Computed values

Within r²SCANh, MgSnO3 (magnesium metastannate) (R3c, No. 161) is found to have a magnetic moment of 0.00 Bohr magnetons per atom.